crystal, space group, case, theory, result
Li₄PmHo₃Se₈, No. 166, -, r²SCAN shifted to the HSE06 gap, long-wavelength limit of the optical refractive index n∞ 2.48; ion-clamped dielectric constant 6.16; n at 589 nm 2.66; birefringence in the long-wavelength limit 0.112; birefringence (λ = 589 nm) 0.154; absorption threshold for vertical transitions at α = 1 μm⁻¹ 3.38 eV
FrAm₂Cl₈, No. 12, -, r²SCAN+rVV10, electronic density of states at the Fermi level N(EF) 0.64 per eV per atom
C7H7IN2O3, P-1, -, DFT-HSE06, calculated band gap Eg 2.35 eV
cristobalite-type BAsO4, I-4, at 600 K, DFT-r2SCAN, size of cubic forces relative to harmonic forces in per cent for classical thermal motion 18; percentage contribution of four-phonon processes to the scattering of heat-carrying phonons 18; off-diagonal contribution to lattice thermal conductivity in percent 2